Computed values

r2SCAN+rVV10 run on Ge₂SiP₄ (space group C2/m) finished: net moment = 0.00 μB per formula unit